- rhombohedral Pt₂KS₃ [R3̄m]: r²SCAN unit cell volume (hexagonal axes) 835.6 Å³, number of formula units Z 6, volume per atom 23.21 Å³
- β-indium monoselenide: PBE+D3(BJ) unit cell volume 236.1 Å³, number of formula units Z 4